Computed values

[LDA] In2NbVO8 [P2]: volume of the conventional unit cell (Z = 1) = 134.0 Å³, volume per atom = 11.17 Å³
[PET-OMAD-S (machine-learned potential)] BaAs2Bi [C2/m]: unit cell volume (Z = 4) = 487.8 Å³
[PBEsol] CaPdO3 [P63/mmc]: unit cell volume = 125.5 Å³, number of formula units Z = 2
[PET-OMAD-S+D3(BJ) (machine-learned potential)] Al2AsSb [No. 115]: conventional cell volume = 100.4 Å³, number of formula units Z = 1, volume per atom = 25.10 Å³
[r²SCAN] BaF3 [No. 59]: volume of the unit cell (8 atoms) = 133.4 Å³
[r²SCAN] Pt4Ag [No. 87]: unit cell volume (10 atoms) = 156.1 Å³
[HSE06] CaMg3H4N4 [No. 3]: volume of the conventional unit cell (12 atoms) = 126.3 Å³
[rev-vdW-DF2] TaVMo2S6Se2 [No. 6]: unit cell volume = 221.8 Å³, number of atoms in the cell = 12
[EAM (force field)] MoAg [No. 11] (remark: doubtful): volume of the conventional unit cell = 69.88 Å³, number of formula units Z = 2
[MS2] euclase (BeAlSiO4(OH)): unit-cell volume = 311.4 Å³, number of atoms in the cell = 36, volume per atom = 8.650 Å³
[r2SCAN+rVV10] C10H14Cl2F5N3Ti [C2/c]: unit cell volume (140 atoms) = 1456 Å³
[SevenNet-0 (machine-learned potential)] Ag2PdH4 [No. 139] (remark: doubtful: it relaxed to a cell whose proportions differ from the given one's by over 8%): unit cell volume = 152.4 Å³, number of formula units Z = 2, volume per atom = 10.88 Å³
[r2SCAN+D3(BJ)] HfSeTe [No. 8]: unit-cell volume (18 atoms) = 511.7 Å³
[WC] Hf2ZrTiO8 [No. 121]: cell volume = 260.1 Å³, number of atoms in the cell = 24
[PBE] vacancy-ordered double perovskite cesium chloroplatinate: volume of the conventional unit cell (36 atoms) = 1201 Å³, volume per atom = 33.37 Å³
[r²SCAN] Lu8Te [P-62m]: unit cell volume = 255.7 Å³, number of formula units Z = 1
[r2SCAN+rVV10] Rb3KGa4O8 [No. 19]: volume of the unit cell = 1007 Å³, number of formula units Z = 4
[r²SCAN] InGa5As6 [No. 156]: unit cell volume (12 atoms) = 284.1 Å³
[r2SCAN+U+rVV10] TiSbCO5 [No. 14]: cell volume V = 389.4 Å³, number of atoms in the cell = 32, volume per atom = 12.17 Å³
[PBEsol] thortveitite-type indium disilicate: unit cell volume = 265.2 Å³, number of formula units Z = 2
[r2SCAN+D4] Zr2Te3Cl4 [No. 8]: cell volume V (Z = 2) = 518.9 Å³
[HSE06] MgAl2SiP4 [No. 31]: unit cell volume (Z = 2) = 331.4 Å³
[r2SCAN+U] Pb(VO)2(PO4)2 [P21/c]: cell volume (60 atoms) = 757.2 Å³
[LDA] potassium phosphide (K3P) [No. 194]: unit cell volume (8 atoms) = 252.0 Å³